* AlBaP2O8 (space group P-3m1, trigonal): r²SCAN conventional cell volume (12 atoms) 162.2 Å³, volume per atom 13.52 Å³
* Cu7Ni (space group Fm-3m, cubic): r2SCAN+rVV10 conventional cell volume (Z = 4) 356.2 Å³, volume per atom 11.13 Å³
* ordered PtNiGe0.5Si0.5 (space group P3m1, trigonal): SevenNet-l3i5 (machine-learned potential) unit-cell volume (6 atoms) 85.71 Å³, volume per atom 14.29 Å³
* Al4Ir2Mn (space group R-3m, rhombohedral): SOGGA unit cell volume (hexagonal axes) 306.9 Å³, number of formula units Z 3
* MnW4 (space group I4/m, tetragonal): SevenNet-0 (machine-learned potential) cell volume (Z = 2) 153.4 Å³
* alpha-quartz SiO2: rigid-ion Morse (force field) unit cell volume 114.1 Å³, number of atoms in the cell 9
* IrOsTi3 (space group P4/mmm, tetragonal): r²SCAN conventional cell volume 299.6 Å³, number of atoms in the cell 20, volume per atom 14.98 Å³
* Mg2SrSb2O8 (space group P-3, trigonal): r²SCAN volume of the unit cell (Z = 1) 224.2 Å³, volume per atom 17.25 Å³
* ordered Pb5MgTe2.5Se3S0.5 (space group I4mm, tetragonal): HSE cell volume 1455 Å³, number of atoms in the cell 48
* Ga4SeS3 (space group Pm): r²SCAN volume of the conventional unit cell 189.7 Å³, number of formula units Z 1
* Mg6S2Te3Se (space group P1, triclinic): r²SCAN unit cell volume (Z = 1) 340.6 Å³
* PbGe2Si5 (space group Pmm2, orthorhombic): DFT-LDA cell volume (Z = 1) 180.6 Å³
* In5RuLu (space group P4/mmm, tetragonal): HISS+SOC cell volume 155.0 Å³, number of atoms in the cell 7
* Ga4CoSc (space group Cmcm, orthorhombic): r²SCAN unit cell volume (Z = 4) 376.1 Å³
* ZnCo2Y2 (space group Immm, orthorhombic): GGA-PBEsol volume of the unit cell (10 atoms) 175.1 Å³
* Cs2S2O5 (space group C2/c): r2SCAN+rVV10 volume of the conventional unit cell (Z = 4) 778.0 Å³, volume per atom 21.61 Å³
* NbSi4GeC4 (space group Cm, monoclinic): GFN1-xTB (tight binding) unit cell volume 270.1 Å³, number of atoms in the cell 20, volume per atom 13.50 Å³
* CoCuYBaO5 (space group P4mm, tetragonal): CHGNet 0.3.0 (machine-learned potential) cell volume V 118.8 Å³, number of atoms in the cell 9
* CuIrTi2 (space group P4/mmm, tetragonal): PET-OMat-S (machine-learned potential) cell volume (Z = 1) 58.89 Å³, volume per atom 14.72 Å³
* Pb2SnSSe2 (space group Immm): MACE-MPA-0 (machine-learned potential) unit-cell volume 342.2 Å³, number of atoms in the cell 12
* bowieite (Rh2S3): r²SCAN unit-cell volume (Z = 4) 315.1 Å³
* BiIn4 (space group C2/m, monoclinic): GGA-PBEsol cell volume 270.0 Å³, number of formula units Z 2
* NiCs2Po2 (space group Immm, orthorhombic): r2SCAN+rVV10 cell volume (Z = 2) 387.4 Å³, volume per atom 38.74 Å³
* ordered CdIn0.5Ga0.5GeN3 (space group P21, monoclinic): r²SCAN unit cell volume (24 atoms) 316.1 Å³, volume per atom 13.17 Å³
* Cu2BaSiTe4 (space group I222, orthorhombic): GGA-PBEsol unit cell volume (Z = 2) 474.3 Å³
* NaCl-type ThN: r²SCAN unit cell volume (Z = 4) 138.1 Å³
* RbLiCmO3 (space group Cmcm, orthorhombic): r²SCAN unit-cell volume (24 atoms) 385.9 Å³
* Ga2SeS (space group Pmn21, orthorhombic): PET-OMat-S+D3(BJ) (machine-learned potential) unit-cell volume 368.4 Å³, number of formula units Z 4
* Ti5AgIn4 (space group P4/mmm): SOGGA volume of the unit cell 178.7 Å³, number of atoms in the cell 10
* InGaAl5P7 (space group R3m): PBEsol+D3(BJ) conventional cell volume (hexagonal axes, Z = 3) 863.5 Å³
* Ga2Te3 (space group I41md, tetragonal): r²SCAN unit-cell volume 713.3 Å³, number of atoms in the cell 20
* Fe3CrTa2 (space group R-3m, rhombohedral): r²SCAN (remark: doubtful) cell volume V (hexagonal axes) 244.6 Å³, number of atoms in the cell 18